DFT results

## Ta$_4$N$_5$(001) deposited on RhSi(100)
r2SCAN+rVV10 results
work of separation: 2.36 J/m²
shortest distance across: 2.18 Å
contact potential: -1.81 eV

## tetragonal HfO$_2$(001) deposited on perovskite CaSnO$_3$(010)
r2SCAN+rVV10 results
work of separation: 1.93 J/m²
shortest distance across: 2.01 Å
interface dipole: 1.35 eV

## BaMg$_2$P$_2$(0001) deposited on BiGaO$_3$(001)
r2SCAN+rVV10 results
work of separation: 0.835 J/m²
shortest distance across: 1.93 Å
interface dipole: -0.627 eV

## Pbcn FeAl3Si2(001) on Imma Zn2SnO4(001) [spinel (100)]
r2SCAN+rVV10 results
remark: this method failed a lab check: work of separation
work of separation: 3.36 J/m²

## Pt$_2$B(0001) deposited on GaP(111)B
r2SCAN+rVV10 results
remark: this method failed a lab check: work of separation
work of separation: 2.53 J/m²

## Sb(0001)–TaN-terminated Ta$_2$N(11−21) interface
r2SCAN+rVV10 results
work of separation: 1.56 J/m²
contact angle: 0 degrees
spacing: 2.24 Å

## AlAs(110) deposited on CuGaSe$_2$(101), coincidence cell 2
r2SCAN+rVV10 results
work of separation: 0.678 J/m²
shortest distance across: 2.39 Å
interface dipole: -0.215 eV

## P42/mnm RuO2(100) on Pmc21 AlGaN2(100) [wurtzite (11-20)]
r2SCAN+rVV10 results
remark: this method failed a lab check: work of separation
work of separation: 1.96 J/m²

## Rh$_2$P(100) deposited on MgO(100)
r2SCAN+rVV10 results
remark: this method failed a lab check: work of separation
work of separation: 1.43 J/m²

## SrPd$_2$(111) deposited on CuAl$_2$(110)
r2SCAN+rVV10 results
work of separation: 2.16 J/m²
shortest distance across: 2.41 Å
contact potential: -1.58 eV

## Pd$_2$Si(0001) deposited on MgBr$_2$(0001)
r2SCAN+rVV10 results
remark: this method failed a lab check: work of separation
work of separation: 0.41 J/m²

## Mo(110) deposited on cubic CdSe(110), coincidence cell 3
r2SCAN+rVV10 results
remark: this method failed a lab check: work of separation
work of separation: 1.92 J/m²

## hexagonal NbN(10-10) deposited on CuSe$_2$(101)
r2SCAN+rVV10 results
work of separation: 0.50 J/m²
shortest distance across: 1.92 Å
contact potential: 0.30 eV

## P63/mmc Li3P(0001) on Fm-3m HfO2(111)
r2SCAN+rVV10 results
work of separation: 0.585 J/m²
shortest distance across: 2.03 Å
interface dipole: -0.324 eV

## Na(110) deposited on IrO$_2$(100), coincidence cell 2
r2SCAN+rVV10 results
work of separation: 2.78 J/m²
shortest distance across: 2.21 Å
contact potential: -3.27 eV

## R-3m Bi2Te2S(0001) on P42/nmc HfO2(101)
r2SCAN+rVV10 results
work of separation: 0.321 J/m²
shortest distance across: 3.23 Å
interface dipole: -0.210 eV

## Fe$_3$Si(100) deposited on Zr(0001)
r2SCAN+rVV10 results
work of separation: 4.34 J/m²
shortest distance across: 2.60 Å
contact potential: 0.01 eV

## Fd-3m Bi2Sn2O7(110) on Fd-3m Gd2Ti2O7(110)
r2SCAN+rVV10 results
work of separation: 2.45 J/m²
shortest distance across: 1.96 Å

## Fd-3m C(100) on Fm-3m LiCl(100)
r2SCAN+rVV10 results
work of separation: 0.488 J/m²
shortest distance across: 2.67 Å
interface dipole: 0.0621 eV

## NaHF$_2$(01-12) deposited on SnO$_2$(110), coincidence cell 3
r2SCAN+rVV10 results
work of separation: 1.15 J/m²
shortest distance across: 1.07 Å
interface dipole: -1.05 eV

## BaAg$_5$(11-21) deposited on FeP$_2$(010)
r2SCAN+rVV10 results
remark: this method failed a lab check: work of separation
work of separation: 1.63 J/m²

## cubic ZrO$_2$(111) deposited on CaMg$_2$Bi$_2$(0001)
r2SCAN+rVV10 results
work of separation: 0.755 J/m²
shortest distance across: 2.00 Å
interface dipole: -0.440 eV

## Zr(0001) deposited on LaGaO$_3$(110)
r2SCAN+rVV10 results
remark: this method failed a lab check: work of separation
work of separation: 2.99 J/m²

## ZnSe$_2$(100) deposited on CdZnTe$_2$(001) [zincblende (100)]
r2SCAN+rVV10 results
work of separation: 0.50 J/m²
shortest distance across: 2.57 Å
interface dipole: -0.10 eV

## I4/mmm WSi2(101) on P6/mmm NbB2(10-11)
r2SCAN+rVV10 results
work of separation: 3.31 J/m²
shortest distance across: 2.06 Å
contact potential: 0.76 eV

## ZrS$_3$(001) deposited on CaCd$_2$P$_2$(0001)
r2SCAN+rVV10 results
work of separation: 0.432 J/m²
shortest distance across: 2.88 Å
interface dipole: 0.449 eV

## Fm-3m Ag(100) on Pm-3m CoAl(100), fit 3
r2SCAN+rVV10 results
work of separation: 3.88 J/m²
shortest distance across: 2.68 Å
contact potential: -0.0343 eV

## P-6m2 NbN(10-10) on Pnma SrZrO3(101), fit 3
r2SCAN+rVV10 results
remark: this method failed a lab check: work of separation
work of separation: 1.83 J/m²

## TiN(001) on TaC(110) (rock salt structure)
r2SCAN+rVV10 results
work of separation: 3.01 J/m²
work of adhesion (at most twice the metal's surface energy): 3.01 J/m²
contact angle: 46.6 degrees
spacing: 2.16 Å

## AuSn(10-10) deposited on Pt$_3$Te$_4$(0001)
r2SCAN+rVV10 results
work of separation: 0.71 J/m²
shortest distance across: 2.91 Å
contact potential: -0.42 eV

## Cu(001)–CaO(001) interface
r2SCAN+rVV10 results
remark: this method failed a lab check: a work of adhesion's change between two substrates
work of separation: 0.83 J/m²
work of adhesion (at most twice the metal's surface energy): 0.83 J/m²
contact angle: 126 degrees

## B$_{13}$C$_2$(0001) deposited on TiAl(101)
r2SCAN+rVV10 results
work of separation: 4.47 J/m²
shortest distance across: 2.13 Å
contact potential: 0.88 eV